Compound; Symmetry; System; measured; Method; Remark; Result
Ti4C3O; R-3m; (11-20) face, 4.6 Å film; -; PBEsol+DMFT; -; γ 6.656 mJ/(mol K²)
Co3Ni; P4/mmm; -; -; PBEsol+DMFT; -; γ 51.80 mJ/(mol K²)
NbVAu; Fmm2; -; -; r²SCAN; -; "E_hull 90 meV/atom; E_coh 4.91 eV/atom; D(E_F) 0.64 per eV per atom; band value of the electronic specific heat coefficient 4.56 mJ/(mol K²); crystal density 11.55 g/cm^3; formation energy with SOC -0.095 eV/atom"
Ni9InSn2; P4/mmm; -; -; r²SCAN; -; "E_hull 29 meV/atom; E_coh 4.33 eV/atom; D(E_F) 0.68 per eV per atom; band value of the electronic specific heat coefficient 19.2 mJ/(mol K²); crystal density 9.68 g/cm^3; formation energy with SOC -0.098 eV/atom"
TiTa2W3; P4/mmm; -; -; PBEsol+DMFT; -; γ 15.720 mJ/(mol K²)
V6Mo5Fe; Immm; -; -; r²SCAN; -; "E_hull 25 meV/atom; E_coh 5.17 eV/atom; D(E_F) 0.60 per eV per atom; band value of the electronic specific heat coefficient 17.0 mJ/(mol K²); crystal density 8.33 g/cm^3"
MnSTe; F-43m; -; -; PBEsol+DMFT; -; γ 1.326 mJ/(mol K²)
Sc2Nb4Si3C3; C2/c; -; -; r²SCAN; -; "E_hull 111 meV/atom; E_coh 6.55 eV/atom; D(E_F) 0.35 per eV per atom; band value of the electronic specific heat coefficient 10.0 mJ/(mol K²); crystal density 5.58 g/cm^3"
NiCu2Zn; Fm-3m; -; -; PBEsol+DMFT; -; γ 4.936 mJ/(mol K²)
YNi2In4; I4/mmm; -; -; PBEsol+DMFT; -; γ 11.172 mJ/(mol K²)
Ba3Sb2S7; C2/c; -; -; r²SCAN+rVV10; -; "heat capacity at constant volume (50 K) 108 J/(mol K); heat capacity at constant volume (100 K) 196 J/(mol K); heat capacity at constant volume (200 K) 260 J/(mol K); heat capacity at constant volume (298 K) 280 J/(mol K); heat capacity at constant volume (600 K) 294 J/(mol K); heat capacity at constant volume (1000 K) 298 J/(mol K)"
LuMn2Si2; I4/mmm; -; -; r²SCAN; -; "E_hull 0.0 meV/atom; E_coh 4.64 eV/atom; D(E_F) 0.37 per eV per atom; band value of the electronic specific heat coefficient 4.40 mJ/(mol K²); crystal density 7.46 g/cm^3"
PtCu14Au; Amm2; -; -; r²SCAN; -; "E_hull 41 meV/atom; E_coh 3.99 eV/atom; D(E_F) 0.29 per eV per atom; band value of the electronic specific heat coefficient 10.7 mJ/(mol K²); crystal density 10.89 g/cm^3; formation energy with SOC -0.017 eV/atom"
Mg3In4Sn4; C2/m; -; -; r²SCAN; -; "E_hull 79 meV/atom; E_coh 2.55 eV/atom; D(E_F) 0.38 per eV per atom; band value of the electronic specific heat coefficient 9.8 mJ/(mol K²); crystal density 5.98 g/cm^3; formation energy with SOC -0.028 eV/atom"
Zr2Pd2Ga3; C2/m; -; -; r²SCAN; -; "E_hull 76 meV/atom; E_coh 4.70 eV/atom; D(E_F) 0.38 per eV per atom; band value of the electronic specific heat coefficient 6.23 mJ/(mol K²); crystal density 8.44 g/cm^3"
Ca4LaY3Se8; R-3m; -; -; r²SCAN+rVV10; -; "E_hull 34 meV/atom; E_coh 5.17 eV/atom; D(E_F) 0.40 per eV per atom; band value of the electronic specific heat coefficient 15.0 mJ/(mol K²); crystal density 4.96 g/cm^3"
Sc4PdC2; Cmcm; -; -; r²SCAN; -; "E_hull 75 meV/atom; E_coh 5.69 eV/atom; D(E_F) 0.64 per eV per atom; band value of the electronic specific heat coefficient 10.57 mJ/(mol K²); crystal density 4.55 g/cm^3"
La8Ru2Zn; C2/m; -; -; r²SCAN; -; "E_hull 92 meV/atom; E_coh 4.32 eV/atom; D(E_F) 0.97 per eV per atom; band value of the electronic specific heat coefficient 25.3 mJ/(mol K²); crystal density 6.20 g/cm^3"
NbCo2Te3; P2_1/m; nanosheet, 2 layers; -; PBEsol+DMFT; -; γ 34.248 mJ/(mol K²)
alpha-zirconium sulphate (Zr(SO4)2); -; -; heat capacity 172 J/(mol K) (298 K); r²SCAN; -; "heat capacity at constant volume (50 K) 28 J/(mol K); heat capacity at constant volume (100 K) 72 J/(mol K); heat capacity at constant volume (200 K) 133 J/(mol K); heat capacity at constant volume (298 K) 172 J/(mol K); heat capacity at constant volume (600 K) 232 J/(mol K); heat capacity at constant volume (1000 K) 256 J/(mol K)"
Pd8Sb2S; C2/m; -; -; r²SCAN; -; "E_hull 72 meV/atom; E_coh 4.04 eV/atom; D(E_F) 0.35 per eV per atom; band value of the electronic specific heat coefficient 9.2 mJ/(mol K²); crystal density 10.44 g/cm^3; formation energy with SOC -0.324 eV/atom"
VOs; Pm-3m; -; -; r²SCAN; -; "E_hull 13 meV/atom; E_coh 6.72 eV/atom; D(E_F) 0.76 per eV per atom; band value of the electronic specific heat coefficient 3.60 mJ/(mol K²); crystal density 14.69 g/cm^3; formation energy with SOC -0.319 eV/atom"
MgPtO2; Cmmm; -; -; r²SCAN; -; "E_hull 89 meV/atom; E_coh 4.94 eV/atom; D(E_F) 0.38 per eV per atom; band value of the electronic specific heat coefficient 3.56 mJ/(mol K²); crystal density 9.30 g/cm^3; formation energy with SOC -1.677 eV/atom"
Ti3Se2Te4; P-6m2; -; -; PBEsol+DMFT; -; γ 6.561 mJ/(mol K²)
FeNiZn; I4mm; -; -; r²SCAN; -; "E_hull 89 meV/atom; E_coh 3.68 eV/atom; D(E_F) 0.52 per eV per atom; band value of the electronic specific heat coefficient 3.66 mJ/(mol K²); crystal density 8.44 g/cm^3"
Ni3Pt5Si4; I-42m; I-42m order with 42% unlike pairs; -; PBEsol+DMFT; -; γ 13.28 mJ/(mol K²)
amorphous Ti61W18Co15Mo6; -; -; -; r²SCAN; "a learned potential made the glass; some cells are partly ordered"; "phonon entropy at 300 K 3.97 k_B per atom; ZPE 32.4 meV/atom"
Rh3Ir4; I4/mmm; -; -; r²SCAN; -; "E_hull 9 meV/atom; E_coh 6.42 eV/atom; D(E_F) 0.93 per eV per atom; band value of the electronic specific heat coefficient 15.26 mJ/(mol K²); crystal density 18.26 g/cm^3; formation energy with SOC -0.025 eV/atom"
Ca2Ru2GaSi; P4mm; -; -; PBEsol+DMFT; -; γ 8.082 mJ/(mol K²)
MgTi2O4; Cmcm; -; -; PBEsol+DMFT; -; γ 9.107 mJ/(mol K²)
La4Bi3As; Cmmm; -; -; r²SCAN+rVV10; -; "E_hull 29 meV/atom; E_coh 4.86 eV/atom; D(E_F) 0.08 per eV per atom; band value of the electronic specific heat coefficient 1.52 mJ/(mol K²); crystal density 7.55 g/cm^3; formation energy with SOC -1.405 eV/atom"
NbV2Ga2; P4/mbm; -; -; r²SCAN; -; "E_hull 98 meV/atom; E_coh 4.54 eV/atom; D(E_F) 0.44 per eV per atom; band value of the electronic specific heat coefficient 5.25 mJ/(mol K²); crystal density 7.38 g/cm^3"